Simulation summary

Calculations on NbVAu2 (space group P4/mmm) (+1.5% biaxial strain in the (110) plane, other dimensions held) with PBEsol yield a minimum optical phonon frequency ω_min at the Γ point (imaginary modes negative) of 75.21 cm-1.

Calculations on CoPt3O6 (space group Cmmm) (at 8 gigapascals) with PBEsol (remark: not the ground state) yield a minimum optical phonon frequency ω_min at the Γ point (imaginary modes negative) of 124.5 cm-1.

With PBEsol, we obtain for B7N5P2 (space group I-4m2) (at 20 gigapascals) a minimum optical phonon frequency ω_min at the Γ point (imaginary modes negative) of 217.7 cm-1, a Tr(κ_L)/3 at room temperature of 280.4 W/m·K, a κ_L perpendicular to c at room temperature of 339.7 W/m·K and an orientation-averaged phonon thermal conductivity at room temperature for isotopically pure material of 320.8 W/m·K.

With HSE06, we obtain for Sc3Bi2S (space group Immm) a minimum optical phonon frequency ω_min at the Γ point (imaginary modes negative) of 45.28 cm-1.

Calculations on Nb3CuAu2Zn6 (space group Cmmm) (uniaxially strained by -2.4% along [010]) with CHGNet 0.3.0 (machine-learned potential) yield a minimum optical phonon frequency ω_min at the Γ point (imaginary modes negative) of 23.13 cm-1.

With r2SCAN+D3(BJ), we obtain for K3NaS4O10 (space group Pm) a minimum optical phonon frequency ω_min at the Γ point (imaginary modes negative) of -47.58 cm-1, a mean electronic dielectric constant ε_∞ of 2.490 and a n_∞ (orientational average) of 1.578.

Calculations on Rb2PdTeSe (space group Imm2) with r2SCAN+D3(BJ)-ATM yield a minimum optical phonon frequency ω_min at the Γ point (imaginary modes negative) of 48.78 cm-1, a mean electronic dielectric constant ε_∞ of 6.183 and a n_∞ (orientational average) of 2.487.

With PBEsol, we obtain for Ga7AlN8 (space group P3m1) a minimum optical phonon frequency ω_min at the Γ point (imaginary modes negative) of 60.22 cm-1, a Tr(κ_L)/3 at room temperature of 146.5 W/m·K, a κ_L perpendicular to c at room temperature of 170.5 W/m·K, a lattice thermal conductivity parallel to c (300 K) of 98.50 W/m·K and an orientation-averaged phonon thermal conductivity at room temperature for isotopically pure material of 168.4 W/m·K.

With PET-OMat-S (machine-learned potential), we obtain for Cs2MoF5 (space group P4/mmm) (-0.75% biaxial strain in the (001) plane) (remark: not the ground state) a minimum optical phonon frequency ω_min at the Γ point (imaginary modes negative) of 38.46 cm-1.

Calculations on In5AlP4Sb2 (space group P3m1) (+1.5% uniaxial strain along [1-100], other dimensions held) with SevenNet-l3i5 (machine-learned potential) yield a minimum optical phonon frequency ω_min at the Γ point (imaginary modes negative) of 22.43 cm-1.

Calculations on SrWF6 (space group P312) with r2SCAN (remark: doubtful) yield a minimum optical phonon frequency ω_min at the Γ point (imaginary modes negative) of 43.11 cm-1.

With PBEsol, we obtain for KHBr2 (space group R-3m) (-2.4% uniaxial strain along [1-100]) a minimum optical phonon frequency ω_min at the Γ point (imaginary modes negative) of 53.12 cm-1.